Simulation summary

MoRh5V4 in P4/mmm, no. 123; DFT (r2SCAN); average volume per atom: 13.7 A^3/atom
RaFeF6 in C2/m; r2SCAN+U; b-axis hole effective mass: 1.6 mₑ; hole effective mass at 14° from the c* axis: 1.9 mₑ; m* of holes at 14° from the a-axis: 43 mₑ
CuC10N4H4S4Cl2 in P-1, no. 2; r2SCAN+rVV10; elastic constant C45: -6.7 GPa; elastic constant C46: 2.8 GPa; elastic constant C56: -0.5 GPa
C2NaO2 in P21/c, no. 14; DFT (r2SCAN); root-mean-square displacement of Na along one axis at 0 K: 0.069 angstrom; root-mean-square displacement of C along one axis at 0 K: 0.058 angstrom; root-mean-square displacement of O along one axis at 0 K: 0.070 angstrom
CaNa2Sb2Sr in P-4m2, no. 115, 4 + 4 superlattice; hybrid DFT (HSE06); ΔEf: -0.88 eV/atom
NiS6V2 in C2/m, no. 12; r2SCAN+rVV10 (remark: metallic, and in good metals electrons carry most of the heat); B/G: 1.75; longitudinal elastic wave velocity (vl): 4.71 km/s; shear-wave speed cs: 2.68 km/s; average sound velocity: 2.98 km/s; TD: 345 K; minimum lattice thermal conductivity κ_min: 0.85 W/(m·K)
CaTl2PbBr6 in R3; TPSS; average volume per atom: 38.1 A^3/atom
Er4Ga12Ni in Im-3m, no. 229; DFT (r2SCAN); L* (CIELAB colour): 85; color coordinate a*: -1; CIELAB yellow-blue coordinate b*: 0.00; C*: 2
As2Fr3LaO8 in P-3m1, no. 164; DFT (r2SCAN); DOS effective mass md* of the conduction band: 0.39 mₑ; effective DOS Nc (T = 300 K): 6.1e+18 cm⁻³; energy distance from the lowest conduction band to the next: 0.99 eV; effective mass of holes: 14 mₑ; hole DOS mass mdh: 18 mₑ; VB effective density of states at 300 K: 1.8e+21 cm⁻³
Al2Pd5Zn in Pbam, no. 55; DFT (r2SCAN); zinc electric field gradient (Vzz): -3.02 ×10²¹ V/m²; Zn quadrupolar asymmetry parameter ηQ: 0.91; modulus of the zinc nuclear quadrupole coupling e²Qq/h: 8.89 MHz; max. NQR freq. (Zn): 2.39 MHz; aluminum electric field gradient (Vzz): 0.83 ×10²¹ V/m²; Al quadrupolar asymmetry parameter ηQ: 0.01
AgLaPd in Pmma, no. 51; DFT (r2SCAN); ρλ along the worst axis: 24.7 ×10⁻¹⁶ Ω m²
I4NbO2Ta in P1, no. 1; r2SCAN+D4; calculated density: 6.14 g cm⁻³; formation energy ΔEcp relative to the most competing phases: 27 meV atom⁻¹
W in Im-3m, no. 229; DFT (r2SCAN); B0: 322 GPa; vs experiment: bulk modulus 307 GPa
NiPt3Sn4Sr2 in P-4m2, no. 115; DFT (r2SCAN); Sr 4d contribution to N(EF) in states per eV per Sr atom: 0.41; Ni 3d contribution to N(EF) in states per eV per Ni atom: 0.68; Pt 5d contribution to N(EF) in states per eV per Pt atom: 0.25; Sn 5s contribution to N(EF) in states per eV per Sn atom: 0.042; Sn 5p contribution to N(EF) in states per eV per Sn atom: 0.44
CaMg14MnO16 in Pmmm, no. 47; DFT (r2SCAN); T_MFA: 166 K; Curie-Weiss temperature θCW: -163 K; highest magnon speed: 11 km/s
PtTi7 in Fm-3m, no. 225; LAK (remark: doubtful: it includes the strain energy of another functional's geometry); ΔEf: -0.14 eV/atom